First-principles data

VSrHTeO6 (P2_1/c, No. 14)
functional: r²SCAN
ΔH_f: -2.16 eV atom⁻¹

RuPtO4 (I4_1md, No. 109)
functional: LAK
ΔH_f: -1.06 eV atom⁻¹

RuHf2 (P-3m1, No. 164)
functional: AM05
remark: doubtful: it includes the strain energy of another functional's geometry
ΔH_f: -0.31 eV atom⁻¹

Ba2CN2BrCl (Cm, No. 8)
functional: r2SCAN+rVV10
ΔH_f: -1.77 eV atom⁻¹